Formula & Symmetry & Functional & Result \\
\hline
Ni$_{9}$PdAl$_{2}$ & P4/mmm, #123 & r2SCAN meta-GGA & plasma frequency 4.32 eV; rms Fermi velocity 3.40 ×10⁵ m/s; resistivity times mean free path 11.0 ×10⁻¹⁶ Ω m²; lowest plasma frequency 3.90 eV; highest plasma frequency 4.51 eV; resistivity times mean free path along best axis 9.95 ×10⁻¹⁶ Ω m² \\
LaPt$_{4}$Zn & P$\bar{6}$m2, #187 & r2SCAN meta-GGA & plasma frequency 3.83 eV; rms Fermi velocity 4.08 ×10⁵ m/s; resistivity times mean free path 15.0 ×10⁻¹⁶ Ω m²; lowest plasma frequency 3.48 eV; highest plasma frequency 4.46 eV; resistivity times mean free path along best axis 11.4 ×10⁻¹⁶ Ω m² \\
TlCuCr$_{4}$Se$_{8}$ & F$\bar{4}$3m, #216 & r2SCAN meta-GGA & plasma frequency 0.59 eV; rms Fermi velocity 1.97 ×10⁵ m/s; resistivity times mean free path 415 ×10⁻¹⁶ Ω m²; spin polarisation of current -72 % \\
Mn$_{2}$NiRhN & P4/mmm, #123 & r2SCAN meta-GGA & plasma frequency 3.57 eV; rms Fermi velocity 3.66 ×10⁵ m/s; resistivity times mean free path 15.8 ×10⁻¹⁶ Ω m²; lowest plasma frequency 3.31 eV; highest plasma frequency 4.04 eV; resistivity times mean free path along best axis 15.5 ×10⁻¹⁶ Ω m² \\
SnGeAsP & P3m1, #156 & r2SCAN+rVV10 & plasma frequency 0.50 eV; rms Fermi velocity 3.08 ×10⁵ m/s; resistivity times mean free path 705 ×10⁻¹⁶ Ω m²; lowest plasma frequency 0.46 eV; highest plasma frequency 0.52 eV; resistivity times mean free path along best axis 633 ×10⁻¹⁶ Ω m² \\
Ag$_{8}$Au$_{2}$Sn & C2/m, #12 & r2SCAN meta-GGA & plasma frequency 6.51 eV; rms Fermi velocity 10.3 ×10⁵ m/s; resistivity times mean free path 12.5 ×10⁻¹⁶ Ω m²; lowest plasma frequency 6.14 eV; highest plasma frequency 6.94 eV; resistivity times mean free path along best axis 11.3 ×10⁻¹⁶ Ω m² \\
Sr$_{3}$Pt$_{7}$In$_{2}$ & R$\bar{3}$m, #166 & r2SCAN meta-GGA & plasma frequency 3.28 eV; rms Fermi velocity 4.26 ×10⁵ m/s; resistivity times mean free path 20.5 ×10⁻¹⁶ Ω m²; lowest plasma frequency 2.92 eV; highest plasma frequency 3.90 eV; resistivity times mean free path along best axis 15.5 ×10⁻¹⁶ Ω m² \\
Zn$_{3}$In$_{5}$ & P$\bar{1}$, #2 & r2SCAN meta-GGA & plasma frequency 5.16 eV; rms Fermi velocity 8.06 ×10⁵ m/s; resistivity times mean free path 16.1 ×10⁻¹⁶ Ω m²; lowest plasma frequency 4.78 eV; highest plasma frequency 5.57 eV; resistivity times mean free path along best axis 14.1 ×10⁻¹⁶ Ω m² \\
Zr$_{2}$NiZn$_{16}$ & R3m, #160 & r2SCAN meta-GGA & plasma frequency 3.65 eV; rms Fermi velocity 5.05 ×10⁵ m/s; resistivity times mean free path 19.8 ×10⁻¹⁶ Ω m²; lowest plasma frequency 3.63 eV; highest plasma frequency 3.65 eV; resistivity times mean free path along best axis 19.3 ×10⁻¹⁶ Ω m² \\
CaY$_{2}$Ir$_{2}$ & P4/mbm, #127 & r2SCAN meta-GGA & plasma frequency 3.06 eV; rms Fermi velocity 4.00 ×10⁵ m/s; resistivity times mean free path 23.6 ×10⁻¹⁶ Ω m²; lowest plasma frequency 2.45 eV; highest plasma frequency 4.01 eV; resistivity times mean free path along best axis 15.0 ×10⁻¹⁶ Ω m² \\
Sr$_{3}$CaSb$_{2}$ & Immm, #71 & r2SCAN+rVV10 & plasma frequency 0.57 eV; rms Fermi velocity 1.38 ×10⁵ m/s; resistivity times mean free path 241 ×10⁻¹⁶ Ω m²; lowest plasma frequency 0.25 eV; highest plasma frequency 0.70 eV; resistivity times mean free path along best axis 166 ×10⁻¹⁶ Ω m² \\
scandium trialuminide & P6$_{3}$/mmc, #194 & r2SCAN meta-GGA & plasma frequency 4.35 eV; rms Fermi velocity 7.22 ×10⁵ m/s; resistivity times mean free path 20.5 ×10⁻¹⁶ Ω m²; lowest plasma frequency 4.07 eV; highest plasma frequency 4.86 eV; resistivity times mean free path along best axis 17.0 ×10⁻¹⁶ Ω m² \\